Computed values

Calculations on Ca2HfN2 in P-3m1, No. 164 with r2SCAN+rVV10 yield a heat of formation of -1.4 eV/atom.
With DFT (PBEsol), we obtain for a NpAsTe(1 0 0) slab in P4/nmm, No. 129 (slab thickness = 8.1 Å) a work function Φ of 4.0 eV.